First-principles data

When tetragonal Sn2HgHf9 [P4/mmm] (substrate: MgO(001)) is calculated with r²SCAN, the ε_misfit on MgO(001) (best simple lattice match) is 4.5 %, the lattice mismatch strain on MgO(001) (best symmetry-preserving match) is 4.5 %, the epitaxial strain on MgO(001) (best simple symmetry-preserving lattice match) is 4.5 %, the minimum matching area on MgO(001) within 2% lattice mismatch is 80 Å² and the strain energy on MgO(001) is 35.5 meV per atom.